## full-Heusler Li₂TlBi
r2SCAN + SOC results
valence-band spin splitting Δv: 0.00 meV
coefficient α of the SOC-induced valence-band spin splitting: 0.00 eV Å
conduction-band spin splitting: 0.00 meV
conduction band spin splitting parameter αc: 0.00 eV Å

## Bi2 Cu1 S5 Sb1 (Cmc2₁)
r2SCAN + SOC results
valence-band spin splitting Δv: 0.00 meV
coefficient α of the SOC-induced valence-band spin splitting: 0.20 eV Å
conduction-band spin splitting: 200 meV
conduction band spin splitting parameter αc: 1.1 eV Å

## Ag5 O4 P1 Te1 (P4/nmm)
r2SCAN + SOC results
valence-band spin splitting Δv: 0.00 meV
coefficient α of the SOC-induced valence-band spin splitting: 0.00 eV Å
conduction-band spin splitting: 0.00 meV
conduction band spin splitting parameter αc: 0.00 eV Å

## O13 Te2 W2 Y2 (P1̄)
r2SCAN + SOC results
valence-band spin splitting Δv: 0.00 meV
coefficient α of the SOC-induced valence-band spin splitting: 0.00 eV Å
conduction-band spin splitting: 0.00 meV
conduction band spin splitting parameter αc: 0.00 eV Å

## La3ScS6 (Pnnm)
r2SCAN + SOC results
valence-band spin splitting Δv: 0.00 meV
coefficient α of the SOC-induced valence-band spin splitting: 0.00 eV Å
conduction-band spin splitting: 0.00 meV
conduction band spin splitting parameter αc: 0.00 eV Å

## O9 Sc2 Se3 (P6₃/m)
r2SCAN + SOC results
valence-band spin splitting Δv: 0.00 meV
coefficient α of the SOC-induced valence-band spin splitting: 0.00 eV Å
conduction-band spin splitting: 0.00 meV
conduction band spin splitting parameter αc: 0.00 eV Å

## Ba2CaCl6 (Immm)
r2SCAN + SOC results
valence-band spin splitting Δv: 0.00 meV
coefficient α of the SOC-induced valence-band spin splitting: 0.00 eV Å
conduction-band spin splitting: 0.00 meV
conduction band spin splitting parameter αc: 0.00 eV Å

## H6 Li2 Pt1 (Fm3̄m)
r2SCAN + SOC results
valence-band spin splitting Δv: 0.00 meV
coefficient α of the SOC-induced valence-band spin splitting: 0.00 eV Å
conduction-band spin splitting: 0.00 meV
conduction band spin splitting parameter αc: 0.00 eV Å

## F4 Hg1 Sr1 (P4/mmm)
r2SCAN + SOC results
valence-band spin splitting Δv: 0.00 meV
coefficient α of the SOC-induced valence-band spin splitting: 0.00 eV Å
conduction-band spin splitting: 0.00 meV
conduction band spin splitting parameter αc: 0.00 eV Å

## ThRuH6 (R-3m)
r2SCAN + SOC results
valence-band spin splitting Δv: 0.00 meV
coefficient α of the SOC-induced valence-band spin splitting: 0.00 eV Å
conduction-band spin splitting: 0.00 meV
conduction band spin splitting parameter αc: 0.00 eV Å

## Br6 Mg1 Rb1 Sc1 (P3̄1c)
r2SCAN + SOC results
valence-band spin splitting Δv: 0.00 meV
coefficient α of the SOC-induced valence-band spin splitting: 0.00 eV Å
conduction-band spin splitting: 0.00 meV
conduction band spin splitting parameter αc: 0.00 eV Å

## O6 Pt1 Sn1 Sr2 (P2₁/c)
r2SCAN + SOC results
valence-band spin splitting Δv: 0.00 meV
coefficient α of the SOC-induced valence-band spin splitting: 0.00 eV Å
conduction-band spin splitting: 0.00 meV
conduction band spin splitting parameter αc: 0.00 eV Å

## C₁₆H₁₂Cl₄N₂O₂ (C2/c)
r2SCAN + SOC results
valence-band spin splitting Δv: 0.00 meV
coefficient α of the SOC-induced valence-band spin splitting: 0.00 eV Å
conduction-band spin splitting: 0.00 meV
conduction band spin splitting parameter αc: 0.00 eV Å

## In2 S3 (Cm)
r2SCAN + SOC results
valence-band spin splitting Δv: 6 meV
conduction-band spin splitting: 0.00 meV

## I1 Na1 O6 Sr2 (P2₁/c)
r2SCAN + SOC results
valence-band spin splitting Δv: 0.00 meV
coefficient α of the SOC-induced valence-band spin splitting: 0.00 eV Å
conduction-band spin splitting: 0.00 meV
conduction band spin splitting parameter αc: 0.00 eV Å

## Bi3 Nb1 O7 (C222₁)
r2SCAN + SOC results
valence-band spin splitting Δv: 0.00 meV
conduction-band spin splitting: 11 meV
conduction band spin splitting parameter αc: 0.32 eV Å

## BiAs2S4 (P1)
r2SCAN + SOC results
valence-band spin splitting Δv: 39 meV
conduction-band spin splitting: 320 meV

## N4 Zr3 (R3̄m)
r2SCAN + SOC results
valence-band spin splitting Δv: 0.00 meV
coefficient α of the SOC-induced valence-band spin splitting: 0.00 eV Å
conduction-band spin splitting: 0.00 meV
conduction band spin splitting parameter αc: 0.00 eV Å

## Li2 S4 Sc1 Y1 (P2/m)
r2SCAN + SOC results
valence-band spin splitting Δv: 0.00 meV
coefficient α of the SOC-induced valence-band spin splitting: 0.00 eV Å
conduction-band spin splitting: 0.00 meV
conduction band spin splitting parameter αc: 0.00 eV Å

## C15H18FeLiN (P-1)
r2SCAN + SOC results
valence-band spin splitting Δv: 0.00 meV
coefficient α of the SOC-induced valence-band spin splitting: 0.00 eV Å
conduction-band spin splitting: 0.00 meV
conduction band spin splitting parameter αc: 0.00 eV Å

## RbLi6NbO6 (R-3m)
r2SCAN + SOC results
valence-band spin splitting Δv: 0.00 meV
coefficient α of the SOC-induced valence-band spin splitting: 0.00 eV Å
conduction-band spin splitting: 0.00 meV
conduction band spin splitting parameter αc: 0.00 eV Å

## Cl9 Cs3 Hg1 Mg2 (P3̄m1)
r2SCAN + SOC results
valence-band spin splitting Δv: 0.00 meV
coefficient α of the SOC-induced valence-band spin splitting: 0.00 eV Å
conduction-band spin splitting: 0.00 meV
conduction band spin splitting parameter αc: 0.00 eV Å

## Ag1 S2 Sb1 (Pnma)
r2SCAN + SOC results
valence-band spin splitting Δv: 0.00 meV
coefficient α of the SOC-induced valence-band spin splitting: 0.00 eV Å
conduction-band spin splitting: 0.00 meV
conduction band spin splitting parameter αc: 0.00 eV Å

## Ga1 Mg1 Nb1 Ru1 (F4̄3m)
r2SCAN + SOC results
valence-band spin splitting Δv: 0.00 meV
conduction-band spin splitting: 0.00 meV
conduction band spin splitting parameter αc: 0.07 eV Å

## As2 Cs2 F10 O1 (P2₁/m)
r2SCAN + SOC results
valence-band spin splitting Δv: 0.00 meV
coefficient α of the SOC-induced valence-band spin splitting: 0.00 eV Å
conduction-band spin splitting: 0.00 meV
conduction band spin splitting parameter αc: 0.00 eV Å

## Ba1 Ca2 O7 Zr2 (Imm2)
r2SCAN + SOC results
valence-band spin splitting Δv: 0.00 meV
conduction-band spin splitting: 2 meV
conduction band spin splitting parameter αc: 0.06 eV Å

## Ca1 O6 V2 (C2/m)
r2SCAN + SOC results
valence-band spin splitting Δv: 0.00 meV
coefficient α of the SOC-induced valence-band spin splitting: 0.00 eV Å
conduction-band spin splitting: 0.00 meV
conduction band spin splitting parameter αc: 0.00 eV Å

## K3Ca2PaSe6 (C2/m)
r2SCAN + SOC results
valence-band spin splitting Δv: 0.00 meV
coefficient α of the SOC-induced valence-band spin splitting: 0.00 eV Å
conduction-band spin splitting: 0.00 meV
conduction band spin splitting parameter αc: 0.00 eV Å

## Cl6 Ge1 Hf1 (P3̄1c)
r2SCAN + SOC results
valence-band spin splitting Δv: 0.00 meV
coefficient α of the SOC-induced valence-band spin splitting: 0.00 eV Å
conduction-band spin splitting: 0.00 meV
conduction band spin splitting parameter αc: 0.00 eV Å

## Ba2 Bi1 Nb1 O6 (R3̄)
r2SCAN + SOC results
valence-band spin splitting Δv: 0.00 meV
coefficient α of the SOC-induced valence-band spin splitting: 0.00 eV Å
conduction-band spin splitting: 0.00 meV
conduction band spin splitting parameter αc: 0.00 eV Å

## VOF3 (P212121)
r2SCAN + SOC results
valence-band spin splitting Δv: 0.00 meV
conduction-band spin splitting: 4 meV

## Cu1 Ga2 Li1 S4 (I4̄)
r2SCAN + SOC results
valence-band spin splitting Δv: 0.00 meV
conduction-band spin splitting: 0.00 meV